Task: estimate the r2SCAN meta-GGA result for HfZnIn (P6_3/mmc).
Answer: volume of the unit cell (6 atoms) 113.8 Å³

Task: estimate the r2SCAN meta-GGA result for KLuMnS3 (Cmcm).
Answer: cell volume V (24 atoms) 583.4 Å³

Task: estimate the HSEsol result for InGaNAs (Pmn2_1).
Answer: unit-cell volume 145.7 Å³ and number of formula units Z 2

Task: estimate the r2SCAN meta-GGA result for B2 ZrCu.
Answer: volume of the unit cell (Z = 1) 34.72 Å³

Task: estimate the r2SCAN meta-GGA result for Eu2MgZnAl6 (C222).
Answer: volume of the conventional unit cell 427.3 Å³ and number of formula units Z 2

Q: What does DFT (PBE) give for LiCaAgAl (F-43m)?
A: The unit cell volume (16 atoms) is 323.9 Å³.

Q: What does r2SCAN meta-GGA give for PtZn2 (Immm)?
A: The cell volume (Z = 2) is 84.54 Å³.

Q: What does MACE-MPA-0 (machine-learned potential) give for Cu2CdGeSTe3 (Cm)?
A: The cell volume V (16 atoms) is 436.4 Å³.

Task: estimate the DFT (PBE) result for Sr2Ti2O3Se3 (Cmmm).
Answer: conventional cell volume (20 atoms) 374.6 Å³

Q: What does DFT (PBEsol) give for CuAu-type NaBi?
A: The conventional cell volume (Z = 1) is 55.59 Å³.

Task: estimate the DFT (PBE) result for LiPtCd2 (Fm-3m).
Answer: cell volume 283.7 Å³ and number of formula units Z 4

Task: estimate the DFT (PBE) result for Ni2ZnGa2Bi (P-3m1).
Answer: unit cell volume (Z = 2) 215.3 Å³ and volume per atom 17.94 Å³